Simulation summary

K3La2CeSe6 (C2/m)
functional: r2SCAN+rVV10
Ce 4f PDOS per atom integrated over occupied states: 1.2
Ce 4f-band center vs. VBM (occupied states): -0.24 eV
Se 4p PDOS per atom integrated over occupied states: 4.8
Se 4p-band center vs. VBM (occupied states): -2.58 eV

Sc6CuC4 (Cmcm)
functional: r²SCAN
Sc 3d PDOS per atom integrated over occupied states: 1.7
Cu 3d PDOS per atom integrated over occupied states: 9.7
occupied Cu 3d band centre relative to EF: -3.56 eV
C 2p PDOS per atom integrated over occupied states: 3.5
occupied C 2p band centre relative to EF: -1.80 eV

AgCrTiS4 (P1)
functional: r²SCAN
Ag 4d PDOS per atom integrated over occupied states: 9.8
Ag 4d-band center vs. VBM (occupied states): -3.35 eV
Cr 3d PDOS per atom integrated over occupied states: 4.7
Cr 3d-band center vs. VBM (occupied states): -2.23 eV
Ti 3d PDOS per atom integrated over occupied states: 2.6
Ti 3d-band center vs. VBM (occupied states): -3.10 eV

CaIr2Al9 (I41/amd)
functional: r²SCAN
Ir 5d PDOS per atom integrated over occupied states: 8.2
occupied Ir 5d band centre relative to EF: -3.81 eV
Al 3p PDOS per atom integrated over occupied states: 2.3
occupied Al 3p band centre relative to EF: -4.37 eV

In2Se2S (I41md)
functional: r2SCAN+rVV10
In 5s PDOS per atom integrated over occupied states: 1.0
In 5s-band center vs. VBM (occupied states): -5.69 eV
In 5p PDOS per atom integrated over occupied states: 1.5
Se 4p PDOS per atom integrated over occupied states: 4.5
Se 4p-band center vs. VBM (occupied states): -2.12 eV
S 3p PDOS per atom integrated over occupied states: 4.7

Cr2NiPt9 (P4/mmm)
functional: r²SCAN
Cr 3d PDOS per atom integrated over occupied states: 4.9
occupied Cr 3d band centre relative to EF: -2.24 eV
Ni 3d PDOS per atom integrated over occupied states: 8.7
occupied Ni 3d band centre relative to EF: -1.97 eV
Pt 5d PDOS per atom integrated over occupied states: 8.9
occupied Pt 5d band centre relative to EF: -3.67 eV

TlLa2CuS4 (Cmcm)
functional: r2SCAN+rVV10
Tl 6s PDOS per atom integrated over occupied states: 1.9
Tl 6s-band center vs. VBM (occupied states): -4.47 eV
Tl 6p PDOS per atom integrated over occupied states: 0.8
La 5d PDOS per atom integrated over occupied states: 1.8
La 4f PDOS per atom integrated over occupied states: 0.2
La 4f-band center vs. VBM (occupied states): -1.81 eV

Ni2RhZn (Cmmm)
functional: r²SCAN
Ni 3d PDOS per atom integrated over occupied states: 8.9
occupied Ni 3d band centre relative to EF: -1.82 eV
Rh 4d PDOS per atom integrated over occupied states: 8.4
occupied Rh 4d band centre relative to EF: -2.97 eV
Zn 3d PDOS per atom integrated over occupied states: 10
occupied Zn 3d band centre relative to EF: -7.43 eV

MgAlB4 (Immm)
functional: r²SCAN
Al 3p PDOS per atom integrated over occupied states: 1.5
occupied Al 3p band centre relative to EF: -7.49 eV
B 2p PDOS per atom integrated over occupied states: 2.8
occupied B 2p band centre relative to EF: -4.68 eV

GdTl3 (Pm-3m)
functional: r²SCAN
Tl 6p PDOS per atom integrated over occupied states: 1.8
occupied Tl 6p band centre relative to EF: -2.80 eV

Y2ScAgC (P4/mmm)
functional: r²SCAN
Y 4d PDOS per atom integrated over occupied states: 2.0
occupied Y 4d band centre relative to EF: -1.81 eV
Sc 3d PDOS per atom integrated over occupied states: 1.7
occupied Sc 3d band centre relative to EF: -1.61 eV
Ag 4d PDOS per atom integrated over occupied states: 9.7
occupied Ag 4d band centre relative to EF: -4.63 eV

V4CoGaC2 (P-6m2)
functional: r²SCAN
V 3d PDOS per atom integrated over occupied states: 3.9
occupied V 3d band centre relative to EF: -2.65 eV
Co 3d PDOS per atom integrated over occupied states: 7.7
occupied Co 3d band centre relative to EF: -2.30 eV
Ga 4s PDOS per atom integrated over occupied states: 1.1
occupied Ga 4s band centre relative to EF: -6.65 eV

Li2ScNpSe4 (P2/m)
functional: r²SCAN
Sc 3d PDOS per atom integrated over occupied states: 1.6
Np 6d PDOS per atom integrated over occupied states: 2.1
Np 5f PDOS per atom integrated over occupied states: 4.2
Np 5f-band center vs. VBM (occupied states): -0.87 eV
Se 4p PDOS per atom integrated over occupied states: 4.8
Se 4p-band center vs. VBM (occupied states): -3.35 eV

Ca4Nb2O9 (P1)
functional: r²SCAN
Nb 4d PDOS per atom integrated over occupied states: 2.6
Nb 4d-band center vs. VBM (occupied states): -3.44 eV
O 2p PDOS per atom integrated over occupied states: 5.1
O 2p-band center vs. VBM (occupied states): -1.89 eV

Rb2CoF4 (I4/mmm)
functional: r2SCAN+U
Rb 4p PDOS per atom integrated over occupied states: 6.0
Rb 4p-band center vs. VBM (occupied states): -9.19 eV
Co 3d PDOS per atom integrated over occupied states: 7.1
Co 3d-band center vs. VBM (occupied states): -2.16 eV
F 2p PDOS per atom integrated over occupied states: 5.8
F 2p-band center vs. VBM (occupied states): -3.31 eV

La2Pd2Se (R-3m)
functional: r2SCAN+rVV10
Se 4p PDOS per atom integrated over occupied states: 4.6
occupied Se 4p band centre relative to EF: -3.77 eV